Simulation summary

Within DFT-PBEsol, SrInGaSe$_4$ [I222] is found to have a total (electronic + ionic) dielectric constant of 12.9.